Be2Fe2GeSiO8 [R3]
functional: r²SCAN+U, quasi-harmonic to first order, at constant pressure, with the electrons' part, if any
C_p(300 K) from r2SCAN+U: 231 J/(mol K)

Na4ZnO3 [Cc]
functional: r²SCAN+U, quasi-harmonic to first order, at constant pressure, with the electrons' part, if any
C_p(300 K) from r2SCAN+U: 175.2 J/(mol K)